Simulation summary

[r2SCAN+rVV10] CaIrO3 in Cmcm: c33 = 372 GPa, c44 = 71.7 GPa, c66 = 85.1 GPa
[r²SCAN] TmAuGe in P63mc: n(Ge 4p) per atom summed over filled states = 3.2, centroid of the occupied Ge 4p PDOS (E_F = 0) = -3.90 eV
[HSE] CaCrP2O7 in P-1, (100) surface, ending in O over O, O and Ca, from the bulk band edges: valence band maximum below the vacuum level = 6.31 eV
[PET-OMat-S (machine-learned potential)] VCr3B2 in Fmm2, uniaxial ε_[001] = +1.6%, ε_⊥ = 0: lowest zone-center optical phonon frequency (negative if imaginary) = -169.8 cm⁻¹
[r2SCAN+rVV10 shifted to the HSE06 gap] Tl2PbTcBr8 in P2/m: theoretical E_onset − E_g = 0.10 eV, absorption threshold for vertical transitions at α = 10 μm⁻¹ = 2.13 eV, direct absorption coefficient at 589 nm = 7.3 per μm, ideal solar cell efficiency for a 0.5 μm thick absorber with direct absorption only = 24.2 %
[r²SCAN] SrGa4Al2 in Immm: Re(ε) at 633 nm = 3.5, optical dielectric constant (imaginary part, 633 nm) = 36
[r2SCAN + SOC] As2O5 in P212121, electrons: Seebeck coefficient at 900 K and a carrier concentration of 1e+18 cm⁻³ = -524 μV/K, Seebeck coefficient at 900 K and a carrier concentration of 1e+19 cm⁻³ = -328 μV/K, Seebeck coefficient at 900 K and a carrier concentration of 1e+20 cm⁻³ = -148 μV/K
[r2SCAN with HSE06 band edges] Cd3O2S in Cc, N on O's site, site 4a at 0.41 0.26 0.64 (remark: further charges may be stable): no. of unpaired e⁻ (charge 0) = 1
[r2SCAN+U] Ba7Fe5Ge2O20 in R-3m: magnetisation μ_0M = 0.15 T, spin polarization of the density of states at the Fermi level = 100 %
[r2SCAN with HSE06 band edges] Au3In/Ga2AsSb(001) Schottky contact (remark: this method failed its lab check): Schottky barrier Φ_n = 0.19 eV, Schottky barrier Φ_p = 0.22 eV
[r²SCAN] Y6SnAs2S3 in C2/m: Re(ε) at 633 nm = 4.1, optical dielectric constant (imaginary part, 633 nm) = 7.0
[HSE06 + SOC] Zn2SiSe4 in I-42m, n-type conduction: Seebeck coefficient at 600 K and a carrier concentration of 1e+18 cm⁻³ = -396 μV/K, Seebeck coefficient at 600 K and a carrier concentration of 1e+19 cm⁻³ = -208 μV/K, Seebeck coefficient at 600 K and a carrier concentration of 1e+20 cm⁻³ = -75 μV/K
[r²SCAN] InNb4O5F in P4/mmm: elastic stiffness C11 = 443 GPa, elastic stiffness C12 = 89.5 GPa, elastic stiffness C13 = 71.4 GPa, elastic stiffness C33 = 200 GPa, elastic stiffness C44 = 48.4 GPa, elastic stiffness C66 = 107 GPa
[r2SCAN+rVV10] RbTlWS4 in P21/m: ΔE_f = -0.86 eV per atom
[r2SCAN+rVV10] PdRe2O8 in P-3: effective mass of electrons in the (001) plane = 7.3 mₑ, m_e*[001] = 19 mₑ
[r²SCAN] Y3AuIn2 in P4/mmm: n(Y 4d) per atom summed over filled states = 2.1, centroid of the occupied Y 4d PDOS (E_F = 0) = -2.25 eV, n(Au 5d) per atom summed over filled states = 9.6, centroid of the occupied Au 5d PDOS (E_F = 0) = -5.13 eV, n(In 5s) per atom summed over filled states = 1.2, centroid of the occupied In 5s PDOS (E_F = 0) = -5.81 eV
[r2SCAN+D3(BJ)-ATM] Na2HgSiS3Se in Cm, in the Ag2HgSiS3Se lattice: theoretical band gap = 1.56 eV
[r2SCAN+rVV10] CaPbBr4 in C2/m: electron effective mass = 0.66 mₑ
[optB88-vdW] Ni6ZnSn in P-6m2: net magnetic moment μ = 0.12 μB per atom
[SOGGA] CoPdNi6 in Cmmm, point defect Au_Ni (site 3 of 3), on 1 of 24 sublattice sites (remark: doubtful: it includes the strain energy of another functional's geometry): substitution energy = 0.70 eV
[r2SCAN+rVV10] C30H41KO6Si in R3m: ΔE_hull = 255 meV/atom, cohesive energy (E_coh) = 4.61 eV per atom, crystallographic density D_x = 1.19 g/cm^3
[r²SCAN] Hf4Fe3Cu in P4/mmm: ħω_p (intraband, unscreened) = 3.65 eV, lowest of the three principal unscreened plasma energies = 2.65 eV, first (lowest) plasmon energy = 15.87 eV, α_s (opaque sample) = 46 %, luminous transmittance of a 10 nm thick film = 26 %, spectral width of the indefinite-permittivity range = 0.00 eV
[DD-r2SCANH] TiSi3C4 in P-4m2, 16 GPa: theoretical E_g^dir = 2.200 eV
[r²SCAN] ordered Hf0.5Ti0.5O2 in P-1: mean atomic volume = 10.8 A^3/atom